DFT (r2SCAN) gives ZnMo in P2₁/m, #11 an intensity reflection coefficient at 450 nm of 55 %, an intensity reflection coefficient at 550 nm of 56 %, an intensity reflection coefficient at 633 nm of 56 % and an intensity reflection coefficient at 650 nm of 56 %.
DFT (r2SCAN) gives V₃TaC in Pnma, #62 an intensity reflection coefficient at 450 nm of 51 %, an intensity reflection coefficient at 550 nm of 53 %, an intensity reflection coefficient at 633 nm of 56 % and an intensity reflection coefficient at 650 nm of 57 %.
DFT (r2SCAN) predicts that Sn₃Ca₅Sr₂N₂ in Cmmm, #65 has an intensity reflection coefficient at 450 nm of 37 %, an intensity reflection coefficient at 550 nm of 37 %, an intensity reflection coefficient at 633 nm of 36 % and an intensity reflection coefficient at 650 nm of 36 %.
r2SCAN+rVV10 predicts that PdGe₄ in P4/nbm, #125 has an intensity reflection coefficient at 450 nm of 70 %, an intensity reflection coefficient at 550 nm of 68 %, an intensity reflection coefficient at 633 nm of 68 % and an intensity reflection coefficient at 650 nm of 69 %.
DFT (r2SCAN) gives Al₆Zn₂Ba in P4/mmm, #123 an intensity reflection coefficient at 450 nm of 81 %, an intensity reflection coefficient at 550 nm of 79 %, an intensity reflection coefficient at 633 nm of 77 % and an intensity reflection coefficient at 650 nm of 77 %.
DFT (r2SCAN) gives Mg₅Sc in Cmmm, #65 an intensity reflection coefficient at 450 nm of 67 %, an intensity reflection coefficient at 550 nm of 68 %, an intensity reflection coefficient at 633 nm of 67 % and an intensity reflection coefficient at 650 nm of 67 %.
r2SCAN+rVV10 predicts that SnSc₆Te₅ in C2/m, #12 has an intensity reflection coefficient at 450 nm of 31 %, an intensity reflection coefficient at 550 nm of 34 %, an intensity reflection coefficient at 633 nm of 34 % and an intensity reflection coefficient at 650 nm of 33 %.
DFT (r2SCAN) gives MoMnRhSi in F-43m an intensity reflection coefficient at 450 nm of 52 %, an intensity reflection coefficient at 550 nm of 57 %, an intensity reflection coefficient at 633 nm of 56 % and an intensity reflection coefficient at 650 nm of 56 %.
DFT (r2SCAN) gives AuPd₃Ca in Imma, #74 an intensity reflection coefficient at 450 nm of 51 %, an intensity reflection coefficient at 550 nm of 57 %, an intensity reflection coefficient at 633 nm of 57 % and an intensity reflection coefficient at 650 nm of 57 %.
DFT (r2SCAN) predicts that CuRh in R3̄m, #166 has an intensity reflection coefficient at 450 nm of 64 %, an intensity reflection coefficient at 550 nm of 65 %, an intensity reflection coefficient at 633 nm of 74 % and an intensity reflection coefficient at 650 nm of 75 %.
DFT (r2SCAN) predicts that Sn₂In₆Sr in P3̄m1, #164 has an intensity reflection coefficient at 450 nm of 81 %, an intensity reflection coefficient at 550 nm of 83 %, an intensity reflection coefficient at 633 nm of 82 % and an intensity reflection coefficient at 650 nm of 82 %.
DFT (r2SCAN) predicts that IrZr₂As in P2₁/m, #11 has an intensity reflection coefficient at 450 nm of 45 %, an intensity reflection coefficient at 550 nm of 46 %, an intensity reflection coefficient at 633 nm of 47 % and an intensity reflection coefficient at 650 nm of 47 %.
DFT (r2SCAN) gives Co₂TmSi₂ in I4/mmm, #139 an intensity reflection coefficient at 450 nm of 40 %, an intensity reflection coefficient at 550 nm of 43 %, an intensity reflection coefficient at 633 nm of 51 % and an intensity reflection coefficient at 650 nm of 52 %.
DFT (r2SCAN) predicts that RuMn₄V₅ in P4/mmm, #123 has an intensity reflection coefficient at 450 nm of 50 %, an intensity reflection coefficient at 550 nm of 50 %, an intensity reflection coefficient at 633 nm of 53 % and an intensity reflection coefficient at 650 nm of 53 %.
DFT (r2SCAN) gives TiPd4Cu in C2/m an intensity reflection coefficient at 450 nm of 65 %, an intensity reflection coefficient at 550 nm of 61 %, an intensity reflection coefficient at 633 nm of 60 % and an intensity reflection coefficient at 650 nm of 60 %.
DFT (r2SCAN) predicts that LaIr2GeP in P4/nmm has an intensity reflection coefficient at 450 nm of 41 %, an intensity reflection coefficient at 550 nm of 42 %, an intensity reflection coefficient at 633 nm of 47 % and an intensity reflection coefficient at 650 nm of 49 %.